First-principles data

the Bethe-Salpeter equation (on r2SCAN's bands) predicts that YRbP₄O₁₂ [#15] has a Bethe-Salpeter binding energy Eb of the first singlet exciton of 1.084 eV, an exciton singlet–triplet splitting of 63.1 meV and an energy of the first non-dark singlet exciton relative to the lowest singlet of 38 meV. the Bethe-Salpeter equation (on r2SCAN's bands) predicts that KBaYWO6 [P42/mmc] has a Bethe-Salpeter binding energy Eb of the first singlet exciton of 0.803 eV, an E(first bright exciton) − E(S1) of 721 meV, an energy of the first non-dark singlet exciton relative to the lowest singlet of 617 meV, a total oscillator strength of the first bright excitonic transition of 0.36 per nm³, a lowest bright exciton oscillator strength for optimally polarised light of 1.1 per nm³ and an exciton singlet–triplet splitting of 249.9 meV. the Bethe-Salpeter equation (on r2SCAN's bands) gives NbAgCs₂Se₄ [#70] a Bethe-Salpeter binding energy Eb of the first singlet exciton of 0.970 eV, an E(first bright exciton) − E(S1) of 231 meV, an energy of the first non-dark singlet exciton relative to the lowest singlet of 151 meV, a total oscillator strength of the first bright excitonic transition of 0.11 per nm³, a lowest bright exciton oscillator strength for optimally polarised light of 0.3 per nm³ and an exciton singlet–triplet splitting of 192.2 meV. the Bethe-Salpeter equation (on r2SCAN's bands) gives Al₂GaN₃ [#36] a Bethe-Salpeter binding energy Eb of the first singlet exciton of 0.170 eV, an E(first bright exciton) − E(S1) of 0.000 meV, an energy of the first non-dark singlet exciton relative to the lowest singlet of 0.000 meV, a total oscillator strength of the first bright excitonic transition of 0.42 per nm³ and a lowest bright exciton oscillator strength for optimally polarised light of 1.3 per nm³. the Bethe-Salpeter equation (on r2SCAN's bands) gives B₂₅C₆N₂₅ [#6] a Bethe-Salpeter binding energy Eb of the first singlet exciton of 0.717 eV, an E(first bright exciton) − E(S1) of 0.000 meV, an energy of the first non-dark singlet exciton relative to the lowest singlet of 0.000 meV, a total oscillator strength of the first bright excitonic transition of 2.25 per nm³, a lowest bright exciton oscillator strength for optimally polarised light of 6.7 per nm³ and an exciton singlet–triplet splitting of 284.1 meV.